[HSE06 + SOC] monoclinic BiAs3S6 (P21/m): Seebeck coefficient at zero doping and T = 600 K = -441 μV K⁻¹, Seebeck coefficient at zero doping and T = 900 K = -311 μV K⁻¹
[r²SCAN with HSE06 band edges] BGO (Bi4Ge3O12), O self-interstitial (O(i)) (remark: further charges may be stable): ZPL (e⁻ capture at q = 0) = 2.98 eV, Franck–Condon shift for electron capture at charge 0 = 2.89 eV
[linear response in r²SCAN] Sr2Mg2Zn15 (R-3m): electron-phonon coupling parameter λ_el-ph = 0.48
[r2SCAN] Cr2ZrS4 (C2/m): E_f = -1.26 eV/atom
[r²SCAN+rVV10] tetragonal CsTbSe4 (P4/nbm): Se–Se nearest-neighbor distance = 2.40 angstrom, NN Tb–Se separation = 2.98 angstrom, NN Cs–Se separation = 3.68 angstrom
[HSE06] cubic Ba2EuMoO6 (Fm-3m): calculated lowest direct bandgap = 0.47 eV
[r2SCAN] trigonal Sc4C (P-3m1): Sc 3d orbital occupancy per atom = 1.8, Sc 3d-band center vs. E_F (occupied states) = -1.33 eV, C 2p orbital occupancy per atom = 3.5, C 2p-band center vs. E_F (occupied states) = -2.45 eV
[HSE06 + SOC] rhombohedral Bi2MgTe4 (R-3m), electrons: maximum power factor divided by relaxation time at 300 K = 2.9 ×10¹⁰ W/(m K² s), maximum power factor divided by relaxation time at 600 K = 8.3 ×10¹⁰ W/(m K² s), maximum power factor divided by relaxation time at 900 K = 16 ×10¹⁰ W/(m K² s)
[r2SCAN] rhombohedral Ba3Mo2O9 (R-3c): shear elastic modulus = 27.0 GPa, Young's modulus of elasticity = 72.6 GPa, Poisson's coefficient ν = 0.34, theoretical density = 6.02 g/cc, bulk modulus = 75.5 GPa, elastic anisotropy (universal index) = 3.7
[r2SCAN] monoclinic Gd11Y5O24 (C2): average Gd Bader charge = 2.12 e, average Y Bader charge = 2.22 e, average O Bader charge = -1.43 e
[r2SCAN] SrCu2Al9 (I41/amd): interband part of Im ε(ω) at a photon energy of 0.5 eV = 192, interband part of Im ε(ω) at a photon energy of 0.75 eV = 124, interband part of Im ε(ω) at a photon energy of 1 eV = 81, interband part of Im ε(ω) at a photon energy of 1.25 eV = 62, interband part of Im ε(ω) at a photon energy of 1.5 eV = 46, interband part of Im ε(ω) at a photon energy of 2 eV = 25
[HSE06] cubic Cs2Ba2(CO3)3 (I213): high-frequency relative permittivity = 2.58, n = 1.61, n_max − n_min = 0.000, reflectance R (hν < E_g) = 0.054, electronic polarizability volume = 22.9 Å³ per formula unit
[r²SCAN+rVV10] monoclinic Na2ZrTeO6 (P21/c): theoretical density = 5.09 g/cc, energy relative to the most stable decomposition products = -40 meV/atom, cohesive energy = 5.09 eV/atom
[r²SCAN+rVV10] In5Bi6 (Immm): average volume of indium atoms by Bader partitioning = 26.1 Å³, average volume of bismuth atoms by Bader partitioning = 33.1 Å³
[r²SCAN+rVV10] rhombohedral Na4RaSb2 (R-3m): effective hole mass parallel to the ab plane = 1.3 m₀, hole mass parallel to the c-axis = 0.62 m₀
[r2SCAN] orthorhombic Ba2ZnGa5 (Cmcm): Ba 5p orbital occupancy per atom = 5.9, Ba 5p-band center vs. E_F (occupied states) = -13.68 eV, Zn 3d orbital occupancy per atom = 10, Zn 3d-band center vs. E_F (occupied states) = -7.39 eV, Ga 4s orbital occupancy per atom = 1.2, Ga 4s-band center vs. E_F (occupied states) = -6.10 eV